At the MACE-MPA-0 (machine-learned potential) level, Na2PdC2 (P-3m1) shows a unit cell volume of 93.20 Å³, a number of formula units Z of 1 and a volume per atom of 18.64 Å³.

At the SevenNet-l3i5 (machine-learned potential) level, MgSnAs2 (R3m) shows a unit cell volume (hexagonal axes, Z = 3) of 342.6 Å³ and a volume per atom of 28.55 Å³.

At the r2SCAN meta-GGA level, Li4FePd5 (P4/mmm) shows a unit cell volume (Z = 2) of 263.8 Å³ and a volume per atom of 13.19 Å³.

According to r2SCAN meta-GGA, Ag2Si (P4/nmm) has a unit cell volume (6 atoms) of 104.1 Å³.

At the HSE06 hybrid DFT level, ZnBe2SeS2 (Cmc21) shows a unit cell volume (Z = 4) of 404.9 Å³ and a volume per atom of 16.87 Å³.

At the HSE06 hybrid DFT level, CdHfF6 (Fm-3m) shows a unit cell volume of 608.0 Å³, a number of formula units Z of 4 and a volume per atom of 19.00 Å³.

At the DFT (PBE) level, CdHgPb3Se5 (Imm2) shows a unit cell volume of 727.5 Å³ and a number of formula units Z of 2.

According to rev-vdW-DF2, 3R-TaS2 (R3m) has a unit cell volume (hexagonal axes, Z = 3) of 173.7 Å³.

At the PET-OMAD-S (machine-learned potential) level, ZnGa2GeN4 (Pmm2) shows a unit cell volume of 91.44 Å³ and a number of formula units Z of 1.

According to HSE06 hybrid DFT, Na2CdZnF6 (Fm-3m) has a unit cell volume of 593.5 Å³ and a number of formula units Z of 4.

At the r2SCAN meta-GGA level, Ba6FeCoC8 (P-1) shows a unit cell volume of 340.4 Å³ and a number of formula units Z of 1.

At the r2SCAN+rVV10 level, LaBi3O6 (C2) shows a unit cell volume (Z = 8) of 1431 Å³.

At the r2SCAN+rVV10+SOC level, Hf4Ta4TeSe3 (I4mm) shows a unit cell volume of 499.5 Å³ and a number of formula units Z of 2.

According to r2SCAN meta-GGA, BaSrIn2Se5 (Cmc21) has a unit cell volume of 1125 Å³ and a number of formula units Z of 4.

At the MACE-MPA-0 (machine-learned potential) level, Mn3FeGe4 (R3) shows a unit cell volume (hexagonal axes) of 320.6 Å³ and a number of formula units Z of 3.

According to BEEF-vdW, NiSbTe (P3m1) has a unit cell volume of 71.76 Å³ and a number of atoms in the cell of 3.